When RbHgInCl4 [P21/m] is calculated with r2SCAN+rVV10, the field gradient Vzz (Rb) is -1.88 ×10²¹ V/m², the field gradient's asymmetry (Rb) is 0.11, the quadrupole coupling size (Rb) is 6.07 MHz, the highest NQR line (Rb) is 3.04 MHz, the field gradient Vzz (In) is -8.27 ×10²¹ V/m² and the field gradient's asymmetry (In) is 0.62.
We ran DFT-r2SCAN on cubic Pt4CeCa [F-43m, cubic] and found that its field gradient Vzz (Ca) is -0.01 ×10²¹ V/m².
When orthorhombic InIrSr3 [Pmmn, orthorhombic] is calculated with DFT-r2SCAN, the field gradient Vzz (In) is 14.5 ×10²¹ V/m², the field gradient's asymmetry (In) is 0.39, the quadrupole coupling size (In) is 271 MHz and the highest NQR line (In) is 44.6 MHz.
When tetragonal Bi2AlBaLi [I-4m2, tetragonal] is calculated with r2SCAN+rVV10, the field gradient Vzz (Bi) is -49.3 ×10²¹ V/m², the field gradient's asymmetry (Bi) is 0.29, the quadrupole coupling size (Bi) is 503 MHz and the highest NQR line (Bi) is 83.3 MHz.
We ran DFT-r2SCAN on monoclinic Au11BaSi [C2/m, monoclinic] and found that its field gradient Vzz (Ba) is -1.26 ×10²¹ V/m², its field gradient's asymmetry (Ba) is 0.59, its quadrupole coupling size (Ba) is 7.18 MHz, its highest NQR line (Ba) is 3.79 MHz, its field gradient Vzz (Si) is -4.11 ×10²¹ V/m² and its field gradient's asymmetry (Si) is 0.65.
When monoclinic Os2NiKO8 [C2/m, monoclinic] is calculated with r2SCAN+U, the field gradient Vzz (K) is -3.87 ×10²¹ V/m², the field gradient's asymmetry (K) is 0.46, the quadrupole coupling size (K) is 5.64 MHz, the highest NQR line (K) is 2.92 MHz, the field gradient Vzz (Ni) is -7.87 ×10²¹ V/m² and the field gradient's asymmetry (Ni) is 0.05.
When monoclinic Y2CeRb3O6 [C2/m, monoclinic] is calculated with r2SCAN+U, the field gradient Vzz (Y) is 8.26 ×10²¹ V/m² and the field gradient's asymmetry (Y) is 0.00.
When hexagonal AuAgLa [P-6m2, hexagonal] is calculated with DFT-r2SCAN, the field gradient Vzz (La) is 3.92 ×10²¹ V/m², the field gradient's asymmetry (La) is 0.00, the quadrupole coupling size (La) is 19.5 MHz, the highest NQR line (La) is 4.19 MHz, the field gradient Vzz (Ag) is 13.6 ×10²¹ V/m² and the field gradient's asymmetry (Ag) is 0.00.
When BaAu2GaAl [I-4m2] is calculated with DFT-r2SCAN, the field gradient Vzz (Ba) is 4.00 ×10²¹ V/m², the field gradient's asymmetry (Ba) is 0.00, the quadrupole coupling size (Ba) is 22.8 MHz, the highest NQR line (Ba) is 11.4 MHz, the field gradient Vzz (Ga) is -1.84 ×10²¹ V/m² and the field gradient's asymmetry (Ga) is 0.00.
When tetragonal Cu3RuZr4 [P4/mmm, tetragonal] is calculated with DFT-r2SCAN, the field gradient Vzz (Zr) is 2.10 ×10²¹ V/m², the field gradient's asymmetry (Zr) is 0.45, the quadrupole coupling size (Zr) is 8.92 MHz, the highest NQR line (Zr) is 2.58 MHz, the field gradient Vzz (Ru) is -2.64 ×10²¹ V/m² and the field gradient's asymmetry (Ru) is 0.00.
We ran DFT-r2SCAN on monoclinic ZrCs2Ge2O7 [C2/c, monoclinic] and found that its field gradient Vzz (Cs) is 3.37 ×10²¹ V/m², its field gradient's asymmetry (Cs) is 0.55, its quadrupole coupling size (Cs) is 0.279 MHz, its highest NQR line (Cs) is 0.058 MHz, its field gradient Vzz (Zr) is 4.46 ×10²¹ V/m² and its field gradient's asymmetry (Zr) is 0.31.
When orthorhombic FeBiSe [Pbca, orthorhombic] is calculated with DFT-r2SCAN, the field gradient Vzz (Fe) is 11.3 ×10²¹ V/m², the field gradient's asymmetry (Fe) is 0.08, the field gradient Vzz (Bi) is 81.5 ×10²¹ V/m², the field gradient's asymmetry (Bi) is 0.09, the quadrupole coupling size (Bi) is 831 MHz and the highest NQR line (Bi) is 138 MHz.
We ran r2SCAN+U+rVV10 on monoclinic FeCaTl2Cl6 [P21/c, monoclinic] and found that its field gradient Vzz (Tl) is 3.83 ×10²¹ V/m², its field gradient's asymmetry (Tl) is 0.90, its field gradient Vzz (Ca) is 0.64 ×10²¹ V/m², its field gradient's asymmetry (Ca) is 0.64, its quadrupole coupling size (Ca) is 0.634 MHz and its highest NQR line (Ca) is 0.130 MHz.
We ran DFT-r2SCAN on orthorhombic Zr2HfC2 [Immm, orthorhombic] and found that its field gradient Vzz (Hf) is 44.3 ×10²¹ V/m², its field gradient's asymmetry (Hf) is 0.05, its quadrupole coupling size (Hf) is 3612 MHz, its highest NQR line (Hf) is 774 MHz, its field gradient Vzz (Zr) is -6.95 ×10²¹ V/m² and its field gradient's asymmetry (Zr) is 0.23.
When Li2AgAsSe4 [I-4] is calculated with r2SCAN+rVV10, the field gradient Vzz (Se) is 50.7 ×10²¹ V/m² and the field gradient's asymmetry (Se) is 0.19.
We ran r2SCAN+rVV10 on tetragonal Bi5Sr8I [I-4, tetragonal] and found that its field gradient Vzz (I) is 0.92 ×10²¹ V/m², its field gradient's asymmetry (I) is 0.00, its quadrupole coupling size (I) is 15.3 MHz and its highest NQR line (I) is 4.59 MHz.